Simulation summary

compound, space group, case, functional, result
InScY4Sb6, Cm, -, r2SCAN, lowest optical phonon at the zone centre (negative if imaginary) 30.66 cm⁻¹
ZrZnCu2S4, I-42m, -, r2SCAN, largest longitudinal e 0.16 C/m²; largest longitudinal d 3.3 pC/N; largest shear d 6.1 pC/N; size of hydrostatic d 0.0 pC/N; largest longitudinal g 33.3 mV m/N; largest thickness coupling k2 0.2 %
Cs2O(0001) on an YOF(0001) substrate, -, -, r²SCAN+rVV10, work of separation 0.21 J/m²; shortest distance across 3.17 Å; interface dipole -0.24 eV
MgKSb, P4/nmm, -, HSE06 with spin–orbit coupling, "undoped conductivity over relaxation time (a, 900 K) 0.00028 ×10¹⁸ per Ω m s; undoped conductivity over relaxation time (c, 900 K) 2.8e-05 ×10¹⁸ per Ω m s"
sudburyite (palladium antimonide), P63/mmc, "(10-11) surface, outermost layer Sb, subsurface Pd", r2SCAN, work function 4.69 eV
PuCu2Rb2Se4, C2/m, -, r²SCAN+rVV10, "sizes of spin moments (with spin-orbit coupling, Pu) 4.14 μB"
Au2SrSi2, I4/mmm, -, r2SCAN, unscreened plasma energy of free electrons 6.52 eV; least unscreened plasma energy over polarisations 4.56 eV; lowest plasmon 12.63 eV; plasmonic quality −ε1/ε2 at 633 nm 0.96; sunlight absorbed by an opaque piece 33 %
Ca2SiB2O7, P-421m, interstitial O, r²SCAN with HSE06 band edges, transition level above valence band (+2/+1) 0.44 eV; transition level below conduction band (+2/+1) 7.28 eV; transition level above valence band (+1/0) 0.86 eV; transition level below conduction band (+1/0) 6.86 eV; transition level above valence band (0/-1) 2.39 eV; transition level below conduction band (0/-1) 5.34 eV